Simulation summary

Ga2 Se2 Te1 [Cc, No. 9] (evaluated at temperature T = 300 K) was studied in r²SCAN+rVV10, where its phononic part of the thermal conductivity for heat flow along the crystallographic a axis equals 2.9 W m⁻¹ K⁻¹, its κ_lat (b axis) equals 2.2 W m⁻¹ K⁻¹ and its lattice thermal conductivity along [001] equals 3.6 W m⁻¹ K⁻¹.
Mn3V2O8 [Cmce] (at 600 K) was studied in r²SCAN+U, where its phonon thermal conductivity (κph) equals 2.3 W m⁻¹ K⁻¹, its lattice thermal conductivity without isotope scattering equals 2.3 W m⁻¹ K⁻¹, its lattice thermal conductivity of a polycrystal with 100 nm grains equals 1.9 W m⁻¹ K⁻¹, its lattice thermal diffusivity αL equals 0.71 mm²/s, its isochoric heat capacity Cv equals 3.21 MJ/(m³ K) and its heat-capacity-weighted anharmonic phonon linewidth as a percentage of frequency equals 6.0.
Within DFT (r2SCAN), Ga3 In1 O6 [Cm, No. 8] (evaluated at temperature T = 300 K) is found to have a phonon thermal conductivity (κph) of 4.0 W m⁻¹ K⁻¹, a lattice thermal conductivity without isotope scattering of 4.0 W m⁻¹ K⁻¹, a lattice thermal conductivity of a polycrystal with 100 nm grains of 3.1 W m⁻¹ K⁻¹, a lattice thermal diffusivity αL of 1.5 mm²/s, an isochoric heat capacity Cv of 2.68 MJ/(m³ K) and a heat-capacity-weighted anharmonic phonon linewidth as a percentage of frequency of 2.8.
Within r²SCAN+rVV10, Al1 As1 Cd1 Se1 [R3m, No. 160] (evaluated at temperature T = 600 K) is found to have a phonon thermal conductivity (κph) of 4.8 W m⁻¹ K⁻¹, a lattice thermal conductivity without isotope scattering of 4.9 W m⁻¹ K⁻¹, a lattice thermal conductivity of a polycrystal with 100 nm grains of 3.2 W m⁻¹ K⁻¹, a lattice thermal diffusivity αL of 3.0 mm²/s, an isochoric heat capacity Cv of 1.62 MJ/(m³ K) and a heat-capacity-weighted anharmonic phonon linewidth as a percentage of frequency of 2.3.
FeIn2O4 [I41/amd] (at 600 K) was studied in r²SCAN+U, where its phonon thermal conductivity (κph) equals 4.9 W m⁻¹ K⁻¹, its lattice thermal conductivity without isotope scattering equals 4.9 W m⁻¹ K⁻¹, its lattice thermal conductivity of a polycrystal with 100 nm grains equals 3.2 W m⁻¹ K⁻¹, its lattice thermal diffusivity αL equals 1.6 mm²/s, its isochoric heat capacity Cv equals 3.01 MJ/(m³ K) and its heat-capacity-weighted anharmonic phonon linewidth as a percentage of frequency equals 4.7.